First-principles data

Q: What does r²SCAN + spin-orbit coupling give for AsS2 in P21?
A: The S_undoped(900 K) is -328 μV K⁻¹.

Q: What does HSE06 + spin-orbit coupling give for AgAlHg2S4 in I-42m?
A: The intrinsic Seebeck coefficient along the a axis at 900 K is -647 μV K⁻¹ and the intrinsic c-axis thermopower at 900 K is -716 μV K⁻¹.

Q: What does HSE06 + spin-orbit coupling give for SbSe2 in C2/m?
A: The S_undoped(600 K) is -198 μV K⁻¹ and the S_undoped(900 K) is -132 μV K⁻¹.

Task: estimate the r²SCAN + spin-orbit coupling result for MgHg4Se5 in I-4m2 (remark: The undoped crystal's own electrons and holes change the coefficient by 10 μV/K or more up to 10¹⁹ per cm³ at 300 K, up to 10²⁰ at 600 K and up to 10²⁰ at 900 K, and the second set's often at heavier doping and lower temperature too. Those values, of which some even have their sign reversed, hang on the gap, and on giving electrons and holes the same relaxation time. r2SCAN can close a real gap. HSE06 gives these bands a gap of 0.32 eV).
Answer: intrinsic Seebeck coefficient along the a axis at 300 K -70 μV K⁻¹, intrinsic Seebeck coefficient along the a axis at 600 K -64 μV K⁻¹, intrinsic Seebeck coefficient along the a axis at 900 K -61 μV K⁻¹, intrinsic c-axis thermopower at 300 K -93 μV K⁻¹, intrinsic c-axis thermopower at 600 K -106 μV K⁻¹ and intrinsic c-axis thermopower at 900 K -109 μV K⁻¹

Q: What does r²SCAN + spin-orbit coupling give for AgInS4Zn2 in I-42m?
A: The intrinsic Seebeck coefficient along the a axis at 900 K is -567 μV K⁻¹ and the intrinsic c-axis thermopower at 900 K is -605 μV K⁻¹.

Q: What does HSE06 + spin-orbit coupling give for Hg2GeSe4 in I-4?
A: The intrinsic Seebeck coefficient along the a axis at 600 K is -700 μV K⁻¹, the intrinsic Seebeck coefficient along the a axis at 900 K is -466 μV K⁻¹, the intrinsic c-axis thermopower at 600 K is -684 μV K⁻¹ and the intrinsic c-axis thermopower at 900 K is -453 μV K⁻¹.

Task: estimate the r²SCAN + spin-orbit coupling result for Ta2PdSe2S4 in C2/m (remark: The undoped crystal's own electrons and holes change the coefficient by 10 μV/K or more up to 10²⁰ per cm³ at 300 K, up to 10²⁰ at 600 K and up to 10²¹ at 900 K, and the second set's often at heavier doping and lower temperature too. Those values, of which some even have their sign reversed, hang on the overlap, and on giving electrons and holes the same relaxation time. r2SCAN can close a real gap. HSE06 gives these bands no gap).
Answer: S_undoped(300 K) -20 μV K⁻¹, S_undoped(600 K) -21 μV K⁻¹ and S_undoped(900 K) -21 μV K⁻¹

Q: What does HSE06 + spin-orbit coupling give for Sr4Bi6O19 in I23?
A: The S_undoped(900 K) is -836 μV K⁻¹.

Task: estimate the HSE06 + spin-orbit coupling result for As4Pd4Zr3 in Pm.
Answer: Seebeck coefficient S of the undoped material in its most conductive direction at 300 K 2 μV K⁻¹, Seebeck coefficient S of the undoped material in its most conductive direction at 600 K 6 μV K⁻¹, Seebeck coefficient S of the undoped material in its most conductive direction at 900 K 14 μV K⁻¹, thermoelectric power of the undoped crystal along its second-best conducting axis at 300 K -4 μV K⁻¹, thermoelectric power of the undoped crystal along its second-best conducting axis at 600 K -9 μV K⁻¹ and thermoelectric power of the undoped crystal along its second-best conducting axis at 900 K -13 μV K⁻¹

Task: estimate the HSE06 + spin-orbit coupling result for Ge4SSe3 in Pmn21.
Answer: S_undoped(600 K) 102 μV K⁻¹ and S_undoped(900 K) 49 μV K⁻¹

Q: What does r²SCAN + spin-orbit coupling give for Pd3V2S8 in P-3m1 (remark: The undoped crystal's own electrons and holes change the coefficient by 10 μV/K or more up to 10¹⁹ per cm³ at 900 K, and the second set's often at heavier doping and lower temperature too. Those values hang on the gap, and on giving electrons and holes the same relaxation time. r2SCAN usually makes a gap too narrow. HSE06 gives these bands a gap of 1.71 eV)?
A: The intrinsic Seebeck coefficient along the a axis at 600 K is -522 μV K⁻¹, the intrinsic Seebeck coefficient along the a axis at 900 K is -396 μV K⁻¹, the intrinsic c-axis thermopower at 600 K is -150 μV K⁻¹ and the intrinsic c-axis thermopower at 900 K is -86 μV K⁻¹.

Task: estimate the HSE06 + spin-orbit coupling result for Al2Ge2Sr3 in Immm.
Answer: S_undoped(300 K) -1 μV K⁻¹, S_undoped(600 K) -3 μV K⁻¹ and S_undoped(900 K) -6 μV K⁻¹

Q: What does HSE06 + spin-orbit coupling give for PRhZr in Pnma?
A: The intrinsic Seebeck coefficient along the a axis at 300 K is 24 μV K⁻¹, the intrinsic Seebeck coefficient along the a axis at 600 K is 14 μV K⁻¹, the intrinsic Seebeck coefficient along the a axis at 900 K is 3 μV K⁻¹, the intrinsic Sbb(300 K) is 26 μV K⁻¹, the intrinsic Sbb(600 K) is 1 μV K⁻¹ and the intrinsic Sbb(900 K) is -19 μV K⁻¹.

Task: estimate the HSE06 + spin-orbit coupling result for Ag2SiTe4Zn in I-4.
Answer: S_undoped(900 K) -162 μV K⁻¹

Q: What does HSE06 + spin-orbit coupling give for BiITe in P3m1?
A: The intrinsic Seebeck coefficient along the a axis at 300 K is -181 μV K⁻¹, the intrinsic Seebeck coefficient along the a axis at 600 K is -125 μV K⁻¹, the intrinsic Seebeck coefficient along the a axis at 900 K is -107 μV K⁻¹, the intrinsic c-axis thermopower at 300 K is 210 μV K⁻¹, the intrinsic c-axis thermopower at 600 K is 187 μV K⁻¹ and the intrinsic c-axis thermopower at 900 K is 210 μV K⁻¹.

Task: estimate the HSE06 result for Cd3P3Pr in P63/mmc.
Answer: intrinsic Seebeck coefficient along the a axis at 600 K 40 μV K⁻¹ and intrinsic Seebeck coefficient along the a axis at 900 K -13 μV K⁻¹

Task: estimate the r²SCAN + spin-orbit coupling result for O4PRh in Imma (remark: The undoped crystal's own electrons and holes change the coefficient by 10 μV/K or more up to 10¹⁸ per cm³ at 900 K, and the second set's often at heavier doping and lower temperature too. Those values hang on the gap, and on giving electrons and holes the same relaxation time. r2SCAN usually makes a gap too narrow. HSE06 gives these bands a gap of 3.14 eV).
Answer: intrinsic Seebeck coefficient along the a axis at 900 K 169 μV K⁻¹, intrinsic Sbb(900 K) -839 μV K⁻¹ and intrinsic c-axis thermopower at 900 K 71 μV K⁻¹

Q: What does HSE06 + spin-orbit coupling give for Ag2GeHgS3Te in Cm?
A: The S_undoped(600 K) is -419 μV K⁻¹ and the S_undoped(900 K) is -281 μV K⁻¹.

Q: What does r²SCAN + spin-orbit coupling give for AuBiOS in C2/m (remark: The undoped crystal's own electrons and holes change the coefficient by 10 μV/K or more up to 10²⁰ per cm³ at 300 K, up to 10²⁰ at 600 K and up to 10²⁰ at 900 K, and the second set's often at heavier doping and lower temperature too. Those values hang on the overlap, and on giving electrons and holes the same relaxation time. r2SCAN can close a real gap. HSE06 gives these bands a gap of 0.03 eV)?
A: The S_undoped(300 K) is 48 μV K⁻¹, the S_undoped(600 K) is 51 μV K⁻¹ and the S_undoped(900 K) is 46 μV K⁻¹.

Task: estimate the HSE06 + spin-orbit coupling result for CaGa2P2 in P63/mmc.
Answer: intrinsic Seebeck coefficient along the a axis at 600 K -367 μV K⁻¹, intrinsic Seebeck coefficient along the a axis at 900 K -303 μV K⁻¹, intrinsic c-axis thermopower at 600 K 604 μV K⁻¹ and intrinsic c-axis thermopower at 900 K 417 μV K⁻¹

Task: estimate the r²SCAN + spin-orbit coupling result for AsO4Rh in I41md (remark: The undoped crystal's own electrons and holes change the coefficient by 10 μV/K or more up to 10¹⁹ per cm³ at 300 K, up to 10²⁰ at 600 K and up to 10²¹ at 900 K, and the second set's often at heavier doping and lower temperature too. Those values, of which some even have their sign reversed, hang on the gap, and on giving electrons and holes the same relaxation time. r2SCAN usually makes a gap too narrow. HSE06 gives these bands a gap of 1.50 eV).
Answer: intrinsic Seebeck coefficient along the a axis at 300 K -329 μV K⁻¹, intrinsic Seebeck coefficient along the a axis at 600 K -212 μV K⁻¹, intrinsic Seebeck coefficient along the a axis at 900 K -174 μV K⁻¹, intrinsic c-axis thermopower at 300 K -64 μV K⁻¹, intrinsic c-axis thermopower at 600 K -104 μV K⁻¹ and intrinsic c-axis thermopower at 900 K -117 μV K⁻¹

Q: What does HSE06 + spin-orbit coupling give for Ca2GePd2 in Fdd2?
A: The intrinsic Seebeck coefficient along the a axis at 300 K is -8 μV K⁻¹, the intrinsic Seebeck coefficient along the a axis at 600 K is 11 μV K⁻¹, the intrinsic Seebeck coefficient along the a axis at 900 K is 19 μV K⁻¹, the intrinsic Sbb(300 K) is -12 μV K⁻¹, the intrinsic Sbb(600 K) is -6 μV K⁻¹ and the intrinsic Sbb(900 K) is 2 μV K⁻¹.

Task: estimate the HSE06 + spin-orbit coupling result for Ag4O4Si in P42/n.
Answer: intrinsic Seebeck coefficient along the a axis at 900 K -345 μV K⁻¹ and intrinsic c-axis thermopower at 900 K -385 μV K⁻¹

Task: estimate the HSE06 + spin-orbit coupling result for As2Hg in P-3m1.
Answer: S_undoped(300 K) -71 μV K⁻¹, S_undoped(600 K) -70 μV K⁻¹ and S_undoped(900 K) -76 μV K⁻¹